First-principles data

| Crystal | Symmetry | expt. | Functional | Result |
|---|---|---|---|---|
| ScIrCoGe | F-43m | - | r²SCAN | elastic constant C12 142.7 GPa; elastic constant C44 78.04 GPa; max. atomic spin moment ms 1.310 μ_B; Poisson's ratio (Voigt–Reuss–Hill average) 0.337; longitudinal acoustic velocity (polycrystalline average) 4.945 km s⁻¹; S-wave velocity of the polycrystalline material 2.454 km s⁻¹ |
| Eu | P63/mmc | Eu (Im-3m): Poisson's ratio = 0.152 (298 K); Eu (bcc, Im-3m): ordered moment = 5.9 μB (for Eu, helicoidal structure) | r²SCAN | elastic constant C12 13.33 GPa; elastic constant C13 6.43 GPa; elastic constant C33 34.19 GPa; elastic constant C44 9.77 GPa; max. atomic spin moment ms 6.777 μ_B; Poisson's ratio (Voigt–Reuss–Hill average) 0.239 |
| B2 RhMn | - | RhMn (tetragonal CuAu (L1_0) type, P4/mmm): ordered moment = 2.3 μB (for Mn, 77 K, neutron diffraction) | DFT-LDA | elastic constant C12 184.1 GPa; elastic constant C44 132.7 GPa; max. atomic spin moment ms 3.185 μ_B; Poisson's ratio (Voigt–Reuss–Hill average) 0.308; longitudinal acoustic velocity (polycrystalline average) 5.972 km s⁻¹; S-wave velocity of the polycrystalline material 3.146 km s⁻¹ |